Compound & Symmetry & System & Theory & Formation energy [eV per atom] \\
\hline
TiO$_{1.938}$Se$_{0.062}$ & Pbca, No. 61 & randomly mixed alloy & r²SCAN & -3.2 \\
tetragonal Fe1 Mn1 & P4/mmm, No. 123 & - & r²SCAN & 0.1 \\
tetragonal Ni5 Si1 Sn1 & P4/mmm, No. 123 & - & r²SCAN & -0.3 \\
cubic Ca1 Co1 P1 & P2$_{1}$3, No. 198 & - & r²SCAN & -0.8 \\
tetragonal Cu1 Hf4 Rh3 & I4/mmm, No. 139 & - & r²SCAN & -0.7 \\
rhombohedral Co3 Si1 Y2 & R$\bar{3}$m, No. 166 & - & PBEsol & -0.5 \\
tetragonal Cu2 Fe1 Ni1 & I$\bar{4}$m2, No. 119 & - & MACE-MPA-0 (machine-learned potential) & 0.0 \\
tetragonal Al2 Mn1 W1 & P4mm, No. 99 & - & r²SCAN & -0.1 \\